DFT results

Rb2NbI6O18 [R-3] | r2SCAN shifted to the HSE06 gap | refractive index at 589 nm (E ⊥ c) 2.17 | index of refraction along c at a wavelength of 589 nm 2.14
IrHfBa2O6 [Fm-3m] | r2SCAN | closest Ir–O contact distance 2.02 Å | closest Hf–O contact distance 2.07 Å | closest Ba–O contact distance 2.89 Å